Simulation summary

We ran r²SCAN+rVV10 on SrPb2(BO3)2 in P-3 and found that its V_zz at the B nucleus is 2.63 ×10²¹ V/m², its asymmetry parameter of the electric field gradient at B is 0.00, its modulus of the boron nuclear quadrupole coupling e²Qq/h is 2.58 MHz, its highest zero-field quadrupole resonance frequency of the B nuclei is 1.29 MHz, its V_zz at the O nucleus is 6.34 ×10²¹ V/m² and its asymmetry parameter of the electric field gradient at O is 0.95.
We ran r2SCAN on Ca10Al6Ge9 in R-3m and found that its rigidity modulus is 40 GPa and its modulus of elasticity in tension is 95 GPa.
When BaAgAu2Ga in I-4m2 is calculated with r2SCAN, the mean Ba Bader volume is 26.1 Å3, the mean Ag Bader volume is 20.8 Å3, the mean Au Bader volume is 26.9 Å3 and the mean Ga Bader volume is 18.6 Å3.
We ran r2SCAN on CuS2O7 in P-1 (temperature: 300 K) and found that its cubic anharmonicity of the forces at classical thermal amplitudes as a percentage of the harmonic term is 13.
When Ba2Sn7 in R-3m is calculated with r2SCAN, the Ba-5d N(E_F) per eV per Ba atom is 0.51, the Sn-5s N(E_F) per eV per Sn atom is 0.11 and the Sn-5p N(E_F) per eV per Sn atom is 0.45.
We ran HSE12 on the Hf2GaC (11-20) surface in R-3m (9.8 Å thick layer) and found that its calculated bandgap energy is 0.00 eV.
When LiFeW2O8 in C2/c is calculated with r²SCAN+U, the formation energy relative to the convex hull is 0.0 meV/atom and the ρ is 7.11 g/cc. Experiment gives LiFeW2O8 (C2/c) a density of 7.15 g/cm³ (X-ray density).
When TcF6 in R-3 (at a pressure of 1 GPa) is calculated with LDA, the cell volume per atom is 11.4 Å^3/atom.